First-principles data

When Cr3GeC [Pm-3m] is calculated with r2SCAN, the unit cell volume is 62.75 Å³ and the number of atoms in the cell is 5. We ran r²SCAN+U on rhombohedral Mn<sub>5</sub>Ba<sub>6</sub>O<sub>15</sub> [R32] and found that its unit cell volume (hexagonal axes) is 1130 Å³, its number of atoms in the cell is 78 and its volume per atom is 14.49 Å³. We ran rev-vdW-DF2 on tetragonal GaZnSc<sub>2</sub> [P4/mmm] and found that its unit cell volume is 73.50 Å³, its number of formula units Z is 1 and its volume per atom is 18.38 Å³. We ran HSE06 on orthorhombic Zn<sub>2</sub>MgTe<sub>3</sub> [Imm2] and found that its unit cell volume (12 atoms) is 366.2 Å³. When tetragonal TiSiO<sub>4</sub> [I4<sub>1</sub>md] is calculated with MACE-MPA-0 (machine-learned potential), the unit cell volume is 223.5 Å³, the number of atoms in the cell is 24 and the volume per atom is 9.312 Å³. When orthorhombic PbCd<sub>3</sub>S<sub>4</sub> [Amm2] is calculated with PBEsol, the unit cell volume is 431.2 Å³ and the number of formula units Z is 2. When orthorhombic Pd<sub>2</sub>Pt<sub>2</sub>Co<sub>3</sub>Mn [Pmmm] is calculated with PBEsol, the unit cell volume is 103.5 Å³ and the number of formula units Z is 1. When tetragonal InBiO<sub>2</sub>S [I4mm] is calculated with PBE, the unit cell volume is 172.4 Å³, the number of formula units Z is 2 and the volume per atom is 17.24 Å³. When monoclinic Mn<sub>2</sub>Ir<sub>3</sub>Mo [C2/m] is calculated with MACE-MPA-0 (machine-learned potential) (remark: not the ground state), the unit cell volume is 168.1 Å³, the number of atoms in the cell is 12 and the volume per atom is 14.01 Å³. When AlPN2 [P-4m2] is calculated with PET-OMat-S (machine-learned potential), the unit cell volume is 43.44 Å³ and the number of formula units Z is 1. We ran BLYP on orthorhombic Fe<sub>2</sub>NbZr [Amm2] and found that its unit cell volume (Z = 2) is 126.6 Å³ and its volume per atom is 15.83 Å³. When monoclinic Zr<sub>8</sub>Ti<sub>3</sub>HfN<sub>4</sub> [C2/m] is calculated with PBEsol, the unit cell volume is 535.0 Å³ and the number of formula units Z is 2. When Sc2ZnSiO6 [R3] is calculated with r²SCAN+D3(BJ), the unit cell volume (hexagonal axes) is 302.8 Å³ and the number of formula units Z is 3. When tetragonal SrClBr [P4/nmm] is calculated with PET-OMAD-S (machine-learned potential), the unit cell volume (Z = 2) is 179.6 Å³. When ilmenite-type NbLiO<sub>3</sub> [R-3] is calculated with r2SCAN, the unit cell volume (hexagonal axes, 30 atoms) is 334.2 Å³ and the volume per atom is 11.14 Å³. When cubic Li<sub>7</sub>RbO<sub>4</sub> [P-43m] is calculated with MACE-MPA-0 (machine-learned potential), the unit cell volume is 129.3 Å³ and the number of atoms in the cell is 12.